First-principles data

[r²SCAN] hexagonal YAl26B54 (P6/mmm, No. 191): volume of the unit cell = 698.2 Å³, number of atoms in the cell = 81